r2SCAN meta-GGA gives RhAuGe2 [R-3m] an electronic density of states at the Fermi level N(EF) of 0.58 per eV per atom.
r2SCAN meta-GGA predicts that hexagonal Ti₄SnC₂P [P-6m2, No. 187] has an imaginary part of the dielectric constant due to interband transitions at 3 eV of 16 and an imaginary part of the dielectric constant due to interband transitions at 5 eV of 11.
r2SCAN meta-GGA predicts that orthorhombic MnRuSi [Pnma, No. 62] has a formation enthalpy of -0.53 eV per atom.
r2SCAN meta-GGA predicts that Th3Sb2Te [Immm] has a calculated energy gap of 0.00 eV.
PET-OMat-S+D3(BJ) (machine-learned potential) gives Cu2O [Pn-3m] (+3% shear strain between [110] and [001]) (remark: without LO-TO splitting) a highest-frequency Γ mode without LO–TO splitting of 667 cm⁻¹. When unstrained Cu2O (Pn-3m) is measured, the highest zone-centre phonon is 79 meV, or 637 cm⁻¹ (Γ4- (Γ15-) mode).
rVV10 predicts that trigonal Zr₂Pt₂Se₇Te [P3m1, No. 156] has a lowest Γ-point phonon frequency excluding acoustic modes (imaginary reported as negative) of 19.86 cm⁻¹.
r2SCAN meta-GGA gives tetragonal Y₂Ni₄RhGa₃ [P-4m2, No. 115] (remark: metallic, and in good metals electrons carry most of the heat) a ratio of bulk modulus to shear modulus of 3.44, a compressional wave velocity of 4.87 km/s, a shear wave velocity of 2.23 km/s, an average sound velocity of 2.52 km/s, a Debye temp. of 299 K and a minimum phonon thermal conductivity of 0.83 W/m·K.
r2SCAN meta-GGA predicts that orthorhombic RhCuB [Fdd2, No. 43] has an absorption cross section per unit volume of a small sphere in water from 400 to 700 nm of 14 μm²/μm³ and an absorption cross section per unit volume of a small sphere in water from 700 to 1350 nm of 5.6 μm²/μm³.
r2SCAN meta-GGA gives double perovskite Sr₂ScTaO₆ [P2₁/c, No. 14] a C44 of 97.3 GPa, a C55 of 94.6 GPa, a C66 of 84.4 GPa, a C15 of -1.7 GPa, a C25 of 1.0 GPa and a C35 of -0.4 GPa.
r2SCAN with HSE06's shift gives amorphous Al51Ti29La20 oxide (remark: a learned potential made the glass) a calculated Tauc bandgap Eg of 4.578 eV and a real part of the refractive index at 633 nm of 1.955.
r2SCAN+rVV10 predicts that the Ag(111) (Fm-3m)/GaAs(111)B (F-43m) interface, coincidence cell 3 has a shortest interfacial contact distance of 2.50 Å and an interfacial dipole shift of 0.0253 eV.
r2SCAN+SOC predicts that tetragonal MgCu₂SiSe₄ [I-42m, No. 121] has a me* of 0.16 mₑ.
r2SCAN meta-GGA gives the (110) surface of Ag2Zn2F7 [Fd-3m] (ending in half a plane of AgZn over 2 F) an electron work function of 6.68 eV.
r2SCAN+rVV10 gives the (110) surface of Ag2InGaSe4 [I-4] (ending in Se over AgIn and, on the other side, ending in AgGaSe2 over Se) a surface energy averaged over both terminations of 0.46 J m⁻² and a half the trace of the mean surface stress tensor (tensile positive) of 0.7 N/m.
r2SCAN meta-GGA gives Mg2ZrIn3 [Cmmm] a bare Drude plasma energy of 4.03 eV, a smallest principal value of unscreened ħω_p of 3.60 eV, an energy of the lowest plasmon mode of 12.64 eV, a solar absorptance αs (opaque) of 40 %, a light transmittance τv of a 10 nm layer of 14 % and a spectral width of the hyperbolic regime of 0.00 eV.
r2SCAN+rVV10 predicts that Rb3AmP2S8 [P21] has a net magnetization of 0.19 T.